Computed values

When trigonal Ta$_{2}$C(01$\bar{1}$1) grown on orthorhombic TaIrTe$_{4}$(001) is calculated with r²SCAN+rVV10, the work per unit area to separate the interface into two free surfaces is 1.13 J m-2, the shortest nearest-neighbour distance across the interface is 2.79 Å and the contact potential difference (CPD) is -0.01 eV. When CaO [P6$_{3}$/mmc, No. 194] is calculated with CAM-B3LYP, the theoretical band gap is 8.06 eV. In the lab, CaO (Fm-3m) shows a band gap of 6.9 eV (direct, from optical data). When Li$_{3}$HF$_{2}$ [P3m1, No. 156] is calculated with r²SCAN shifted to the HSE06 gap, the absorption threshold for vertical transitions at α = 1 μm⁻¹ is 7.00 eV, the theoretical E$_{onset}$ − E$_{g}$ is 0.94 eV, the absorption threshold for vertical transitions at α = 10 μm⁻¹ is 7.01 eV, the direct optical absorption coefficient α at λ = 589 nm is 0.00 per μm and the ideal solar conversion efficiency of a 0.5 micron thick PV cell without phonon-assisted absorption is 0.0 %. When K$_{2}$CuP [Cmcm, No. 63] (at T = 300 K) is calculated with r²SCAN+rVV10, the phonon frequency below which 50% of the heat is carried is 51 cm-1 and the phonon frequency below which 90% of the heat is carried is 123 cm-1. We ran r²SCAN+SOC on FePSe [P2$_{1}$/c, No. 14] (remark: The undoped crystal's own electrons and holes change the coefficient by 10 μV/K or more up to 10¹⁸ per cm³ at 300 K, up to 10²⁰ at 600 K and up to 10²⁰ at 900 K, and the second set's often at heavier doping and lower temperature too. Those values, of which some even have their sign reversed, hang on the gap, and on giving electrons and holes the same relaxation time. r2SCAN usually makes a gap too narrow. HSE06 gives these bands a gap of 0.94 eV) and found that its intrinsic conductivity per relaxation time σ/τ at 300 K along the least conductive axis is 0.0053 ×10¹⁸ per Ω m s, its intrinsic conductivity per relaxation time σ/τ at 600 K along the least conductive axis is 0.25 ×10¹⁸ per Ω m s and its intrinsic conductivity per relaxation time σ/τ at 900 K along the least conductive axis is 1.2 ×10¹⁸ per Ω m s. When Ba$_{4}$PdAu$_{3}$ [Pmm2, No. 25] is calculated with r²SCAN (remark: metallic, and in good metals electrons carry most of the heat), the Pugh ratio (K/G) is 2.37, the longitudinal speed of sound is 2.58 km s⁻¹, the speed of sound (transverse waves) is 1.34 km s⁻¹, the average sound velocity is 1.50 km s⁻¹, the θ$_{Debye}$ is 139 K and the κ$_{min}$ is 0.28 W m-1 K-1. We ran r²SCAN+U on LaFeO$_{4}$ [I4$_{1}$/amd, No. 141] and found that its Pugh ratio (K/G) is 3.72, its longitudinal speed of sound is 5.47 km s⁻¹, its speed of sound (transverse waves) is 2.43 km s⁻¹, its average sound velocity is 2.74 km s⁻¹, its θ$_{Debye}$ is 331 K and its κ$_{min}$ is 0.94 W m-1 K-1. When a Sn self-interstitial in ilmenite-type TiSnO$_{3}$ (defect formation energy minimized over growth conditions) is calculated with r²SCAN+rVV10 with HSE06 band edges (remark: further charges may be stable), the energy of defect formation with the Fermi level at the gap centre is 1.75 eV. We ran r²SCAN+rVV10 on a (100)-oriented surface of ordered InAs$_{0.25}$P$_{0.75}$ [P$\bar{4}$3m, No. 215] (terminated by a half-occupied layer of AsP over 2 In) and found that its outward relaxation of surface As atoms relative to the slab center is 0.11 Å and its outward relaxation of surface P atoms relative to the slab center is -0.02 Å. We ran r²SCAN+rVV10 on Tl$_{3}$InSn$_{3}$S$_{8}$ [R$\bar{3}$m, No. 166] and found that its EFG tensor eigenvalue V$_{zz}$ for Tl is -13.5 ×10²¹ V/m², its asymmetry parameter of the electric field gradient at Tl is 0.12, its EFG tensor eigenvalue V$_{zz}$ for In is 0.78 ×10²¹ V/m², its asymmetry parameter of the electric field gradient at In is 0.00, its In quadrupolar coupling constant C$_{Q}$ (absolute value) is 14.5 MHz and its highest In NQR frequency is 2.42 MHz. We ran HSE on Ba$_{2}$HgAsP [Cmc2$_{1}$, No. 36] and found that its theoretical band gap is 0.72 eV. We ran r²SCAN on double perovskite NaLaMgWO$_{6}$ [C2/m, No. 12] (remark: has imaginary modes) and found that its wavenumber of the most imaginary phonon mode is -53 cm-1, its highest lattice vibrational frequency is 907 cm-1 and its ω$_{LO}$,max at Γ is 906 cm-1.